Calculated properties

PdAg2Se (Cmcm) by r2SCAN+rVV10 => energy of formation -0.15 eV per atom
barium calcium iron oxide (Ba2CaFeO6) (Fm-3m, #225) by r2SCAN+U => mean phonon frequency 282 cm-1, Debye temperature of the mean phonon frequency 540 K, widest phonon gap 70 cm-1, zero point energy 52.4 meV/atom, isochoric specific heat at 298 K 0.447 J/(g K)
Zr-Ga-Al compound Zr4GaAl (P4/mcc, #124) by r2SCAN meta-GGA => energy of formation -0.44 eV per atom
Sc2MoO6 (P321) by r2SCAN+rVV10 => shear modulus 70 GPa, Young's modulus 186 GPa
indium telluride (In3Te) (R-3m, #166) by r2SCAN+rVV10 => mean Bader basin volume (In) 26.7 Å³, mean Bader basin volume (Te) 35.1 Å³
vanadium monosulfide (VS) (Cmcm, #63) by r2SCAN meta-GGA => compliances at 0 K (S11) 8.93 1/TPa, compliances at 0 K (S22) 8.34 1/TPa, compliances at 0 K (S33) 7.33 1/TPa, compliances at 0 K (S12) -1.81 1/TPa, compliances at 0 K (S13) -2.64 1/TPa, compliances at 0 K (S23) -2.52 1/TPa
La4C5Cl2 (C2/m, #12) by r2SCAN meta-GGA => bulk modulus 56 GPa
Hg2TeI3 (P2_1/c, #14) by r2SCAN+D4 => energy of formation -0.31 eV per atom